r²SCAN+rVV10 predicts that In₂MgPbBr₆ (R3) has an E_hull of 67 meV/atom, an E_coh of 2.97 eV atom⁻¹, a mass per unit volume of 4.77 g cm⁻³ and a SOC-corrected formation energy of -1.028 eV atom⁻¹.
LDA+U predicts that Sc₂FeCuO₅ (P6̄m2) has a spin-spiral rotation angle per unit length (generalized Bloch theorem) of 749 ° per nm.
DFT-r2SCAN predicts that MgGeN₂ (I4̄2d) has a density-of-states mass of conduction electrons of 0.25 mₑ, an effective density of states in the conduction band at 300 K of 3.2e+18 cm⁻³, an energy separation between the two lowest conduction bands of 0.70 eV, a mh* of 1.2 mₑ, a m*_DOS,h of 1.3 mₑ and a Nv at 300 K of 3.8e+19 cm⁻³.
DFT-HSE06 gives In₄BiAgS₈ (R3m) a calculated smallest valence-to-conduction band separation at the same k-point of 1.07 eV, a calculated electronic band gap Eg with SOC included of 0.65 eV and a calculated spin-orbit-corrected direct band-gap energy of 1.08 eV.
DFT-r2SCAN predicts that SmRbP₄O₁₂ (C2/c) has a 4p orbital population per Rb atom (occupied states) of 6.0, a barycentre of the filled part of the Rb 4p band referenced to the valence band edge Ev of -8.18 eV, a 5d orbital population per Sm atom (occupied states) of 1.1, a barycentre of the filled part of the Sm 5d band referenced to the valence band edge Ev of -3.58 eV, a 3p orbital population per P atom (occupied states) of 1.1 and a barycentre of the filled part of the P 3p band referenced to the valence band edge Ev of -5.68 eV.
r²SCAN + spin-orbit coupling predicts that electrons in LiCa4B3N6 (Im-3m) has a Seebeck coefficient S at T = 600 K and doping concentration 1e+18 cm⁻³ of -474 μV K⁻¹, a Seebeck coefficient S at T = 600 K and doping concentration 1e+19 cm⁻³ of -279 μV K⁻¹ and a Seebeck coefficient S at T = 600 K and doping concentration 1e+20 cm⁻³ of -111 μV K⁻¹.
r²SCAN+rVV10 predicts that the tetragonal TiAl(110)/orthorhombic CoB(210) interface has a work of separation (WoS) of 4.30 J/m², a shortest interfacial contact distance of 2.17 Å and a work function of TiAl minus that of CoB of -1.17 eV.
DFT-r2SCAN predicts that Ba2MgIrO6 (Fm-3m) has a net magnetic moment μ of 0.00 μ_B/atom.
DFT-r2SCAN predicts that monoclinic AlGaO₃ has an average linear thermal expansion coefficient at 300 K of 4.6 ×10⁻⁶ K⁻¹, a mean CLTE, 300 K to 1000 K of 6.4 ×10⁻⁶ K⁻¹, a direction-averaged linear thermal expansivity at 300 K from a full quasi-harmonic calculation of 4.7 ×10⁻⁶ K⁻¹, a Grüneisen parameter γ at 300 K of 0.91, a (∂P/∂T)_V at 300 K of 2.6 MPa/K and a zero-point volume expansion of 0.80 % of volume.
DFT-HSE06 predicts that FeTlBr₃ (Pnma) has a magnitude of the largest Fe magnetic moment within atomic spheres of 3.61 μB.
r²SCAN+rVV10 predicts that Pb₂K₂O₃ (I2₁3) has a mass per unit volume of 6.17 g cm⁻³, a formation energy with respect to competing phases of -56 meV/atom and an E_coh of 3.82 eV atom⁻¹. In the lab, it shows a density of 5.98 g/cm³ (cubic).
DFT-r2SCAN gives TiNpCuS₄ (Imma) an E_hull of 89 meV/atom, an E_coh of 4.97 eV atom⁻¹, a mass per unit volume of 5.47 g cm⁻³ and a SOC-corrected formation energy of -1.404 eV atom⁻¹.
PET-OMAD-S (machine-learned potential) gives Ir2Rh2Cu (Cm) a V/N of 13.3 Å^3/atom.
r²SCAN+rVV10 predicts that Pd₃Te₂ (R32) has a V/N of 21.1 Å^3/atom.
r²SCAN with HSE06 band edges gives a Eu substitutional on Sb in beta-antimony(III) oxide (at the chemical potential limit most favorable to the defect) (remark: further charges may be stable) a formation energy for EF in the middle of the band gap of 1.25 eV.
DFT-r2SCAN gives NASICON-type RbZr₂P₃O₁₂ an elastic constant C11 of 166 GPa, an elastic constant C12 of 83.4 GPa, an elastic constant C13 of 106 GPa, an elastic constant C33 of 195 GPa, an elastic constant C44 of 77.3 GPa and an elastic constant C14 of -14.1 GPa.
r²SCAN+rVV10 with HSE06 band edges predicts that the rhombohedral SnSb₂Te₄(0001)/monoclinic BiVO₄(010) interface has a VBO (SnSb₂Te₄ relative to BiVO₄) of 2.65 eV.
DFT-r2SCAN predicts that CuZrSi (Pnma) (remark: metallic, and in good metals electrons carry most of the heat) has a Pugh's ratio B/G of 1.70, a vl of 6.51 km s⁻¹, a transverse elastic wave velocity vt of 3.74 km s⁻¹, a Debye-averaged speed of sound of 4.16 km s⁻¹, a characteristic Debye temperature Θ of 497 K and a minimum lattice thermal conductivity κ_min of 1.3 W/(m·K).
DFT (LDA) gives ZnHgSSe (R3m) (-1.5% (0001) biaxial strain) a V/N of 22.7 Å^3/atom.
r²SCAN + spin-orbit coupling predicts that electron transport in ZnMgTe₂ (Pmn2₁) has a maximum power factor divided by relaxation time at 300 K of 10 ×10¹⁰ W/(m K² s), a maximum power factor divided by relaxation time at 600 K of 34 ×10¹⁰ W/(m K² s) and a maximum power factor divided by relaxation time at 900 K of 64 ×10¹⁰ W/(m K² s).
HSE06 + spin-orbit coupling predicts that the GaSb/In₀.₄₃₇₅Al₀.₃₇₅Ga₀.₁₈₇₅As₀.₄₃₇₅Sb₀.₅₆₂₅ heterojunction grown on GaSb(001) has a VBO (GaSb relative to In₀.₄₃₇₅Al₀.₃₇₅Ga₀.₁₈₇₅As₀.₄₃₇₅Sb₀.₅₆₂₅) of 0.359 eV, a calculated band gap of GaSb of 0.589 eV and a calculated band gap of In₀.₄₃₇₅Al₀.₃₇₅Ga₀.₁₈₇₅As₀.₄₃₇₅Sb₀.₅₆₂₅ of 0.811 eV.
DFT-r2SCAN gives Sc3Ir4Zn (Im-3m) a V/N of 15.7 Å^3/atom.
DFT-r2SCAN gives Nb2Cr4Si5 (Ibam) a Nb 4d partial density of states at the Fermi level per eV per Nb atom of 0.75, a Cr 3d partial density of states at the Fermi level per eV per Cr atom of 0.91 and a Si 3p partial density of states at the Fermi level per eV per Si atom of 0.077.
DFT-PBEsol predicts that a neutral Cs vacancy (VCs) in Cu₄CsS₃ (P4/mmm) (supercell of 32 atoms) has a DOS near EF (about ±0.4 eV) of 0.547 states/eV per atom.